r2SCAN gives V2Ni9Sb [P4/mmm] a volume per atom of 11 Å³ per atom.

r2SCAN gives the TaP(10-10) surface [P6<sub>3</sub>/mmc] a specific surface energy of 1.9 J/m².

r2SCAN predicts that Ti<sub>2</sub>Pd<sub>9</sub>Te [P4/mmm] has an occupation n_5p per Te atom of 4.1 and an occupied Te 5p band center relative to the Fermi level of -4.62 eV.

r2SCAN gives Mn<sub>2</sub>Pd<sub>2</sub>PtAu<sub>2</sub> [C2/m] an ω<sub>p</sub> of 3.74 eV, a root mean square (RMS) electron velocity on the Fermi surface of 4.82 ×10⁵ m/s, a ρ<sub>0</sub> × λ of 19.4 ×10⁻¹⁶ Ω m², a lowest Drude plasma frequency of 3.15 eV, a maximum Drude plasma frequency of 4.03 eV and a best-axis ρλ of 14.7 ×10⁻¹⁶ Ω m².

r2SCAN predicts that La<sub>2</sub>RhCu [P2<sub>1</sub>/m] has an imaginary part of the interband dielectric function at 3 eV of 15 and an imaginary part of the interband dielectric function at 5 eV of 7.5.

r2SCAN gives Mn<sub>3</sub>Co<sub>4</sub>Ge [I4/mmm] a bulk elastic modulus of 206 GPa.

r2SCAN gives LaPd2Sb [R-3m] a volume-normalised absorption cross-section of a small spherical particle in water over 400–700 nm of 20 μm²/μm³ and a volume-normalised absorption cross-section of a small spherical particle in water over 700–1350 nm of 6.8 μm²/μm³.

HSE06 predicts that Nb<sub>2</sub>C [P-3m1] (ε<sub>biax</sub> = +2.25% in the (10-10) plane) has a volume per atom of 14 Å³ per atom.

r2SCAN+rVV10 gives P63mc CuI(10-10) on Pmn21 Te2SO7(010) a work of separation W<sub>sep</sub> of 0.10 J/m², a shortest interatomic distance across the interface of 2.22 Å and an interface dipole barrier of 0.24 eV.

r2SCAN gives Mg2MnRuN4 [P21/m] a largest atom-resolved magnetic moment of 2.63 μ_B, a magnetization of 0.00 T and a FM stabilisation energy against the most favourable competing order of -13 meV per magnetic atom.

r2SCAN+rVV10 predicts that single-layer MoTe<sub>2</sub> in contact with Ga(010) has a work per unit area to rigidly separate the interface of 0.623 J/m², an interfacial spacing of 2.72 Å, a contact work function of 4.85 eV and a vacuum level change (sheet-covered minus bare surface) of -0.686 eV.

r2SCAN+U shifted to the HSE06 gap gives AuCr(SO4)2 [C2/m] a direct absorption edge (α = 1 μm⁻¹) of 3.57 eV, a calculated optical absorption onset relative to E<sub>g</sub> of 0.06 eV, a direct absorption edge (α = 10 μm⁻¹) of 3.65 eV, a direct-transition absorption coefficient α(589 nm) of 0.00 per μm and an ideal solar cell efficiency for a 0.5 μm thick absorber with direct absorption only of 1.0 %.

PBEsol predicts that a neutral vacancy on the copper sublattice (7-fold site) in YCu<sub>3</sub>Ga<sub>2</sub> [P6<sub>3</sub>/mmc] (36-atom supercell, referenced to the pure elements) has a formation energy of 0.7 eV.

r2SCAN gives magnesium incorporated on the titanium sublattice paired with aluminum incorporated on the titanium sublattice in anatase TiO<sub>2</sub> (remark: the host may rearrange around Al_Ti–Mg_Ti(+1); a lower state of Al_Ti–Mg_Ti(+1) may be missing; the host may rearrange around Al_Ti–Mg_Ti(0)) a (0/+1) defect level above the top of the valence band of -0.39 eV.

r2SCAN+rVV10 predicts that B2 EuSe has a NN Eu–Se separation of 3.21 Å.

r2SCAN gives BaInGa<sub>2</sub>Sn [Imm2] an imaginary part of the interband dielectric function at 0.5 eV of 51, an imaginary part of the interband dielectric function at 0.75 eV of 39, an imaginary part of the interband dielectric function at 1 eV of 26, an imaginary part of the interband dielectric function at 1.25 eV of 26, an imaginary part of the interband dielectric function at 1.5 eV of 25 and an imaginary part of the interband dielectric function at 2 eV of 28.

r2SCAN gives amorphous Zr<sub>0.5</sub>B<sub>0.31</sub>Al<sub>0.19</sub> (remark: a learned potential made the glass) an isochoric specific heat capacity from harmonic phonons at 100 K of 0.202 J g⁻¹ K⁻¹, an isochoric specific heat capacity from harmonic phonons at 150 K of 0.279 J g⁻¹ K⁻¹, an isochoric specific heat capacity from harmonic phonons at 200 K of 0.329 J g⁻¹ K⁻¹, an isochoric specific heat capacity from harmonic phonons at 250 K of 0.362 J g⁻¹ K⁻¹, an isochoric specific heat capacity from harmonic phonons at room temperature of 0.385 J g⁻¹ K⁻¹ and an isochoric specific heat capacity from harmonic phonons at 400 K of 0.413 J g⁻¹ K⁻¹.

r2SCAN predicts that MoRhPt [Imm2] has an elastic shear modulus of 149 GPa, a Young's modulus E of 382 GPa, a negative ratio of transverse to axial strain of 0.28, a ρ of 14.9 g/cm^3, a bulk modulus −V(∂P/∂V) of 292 GPa and a universal anisotropic index of 0.63.

r2SCAN gives BaPbTi3O8 [Cm] (remark: doubtful: the cell and its end members may not have kept one structure) a Pb<sub>2</sub>Ti<sub>3</sub>O<sub>8</sub>–Ba<sub>2</sub>Ti<sub>3</sub>O<sub>8</sub> mixing energy (C2/m endmembers as reference) of -12.96 meV atom⁻¹.

r2SCAN gives Zr3TiO8 [I-42m] an electric field gradient (EFG) V<sub>zz</sub> at titanium nuclei of 4.60 ×10²¹ V/m², an asymmetry parameter η of the Ti EFG tensor of 0.00, an absolute value of the nuclear quadrupole coupling constant of titanium of 27.5 MHz and a highest Ti NQR frequency of 5.88 MHz.

r2SCAN gives La<sub>2</sub>Pd<sub>3</sub>GaSn<sub>4</sub> [P-4m2] a CIE L* of 78, a CIELAB a* of 2, a CIELAB yellow-blue coordinate b* of 4 and a C* of 4.

HSE06+D3(BJ) predicts that C<sub>3</sub>H<sub>12</sub>GaN [R3m] has a calculated minimum vertical band gap of 7.013 eV.

HSE06 gives Tl<sub>3</sub>Cu<sub>3</sub>V<sub>2</sub>S<sub>8</sub> [C2] a calculated band-gap energy of 2.0 eV.

MACE-MPA-0 (machine-learned potential) gives Ni<sub>2</sub>GeSi [Pmc2<sub>1</sub>] a VRH shear modulus G of 66.95 GPa, a VRH-averaged elastic modulus E of 174.5 GPa, a ν<sub>VRH</sub> of 0.303, a longitudinal sound velocity v<sub>l</sub> (polycrystalline) of 5.806 km s⁻¹, a transverse wave speed c<sub>T</sub> in a polycrystalline solid of 3.084 km s⁻¹ and a θ<sub>D</sub> from the mean sound velocity of 437.9 K.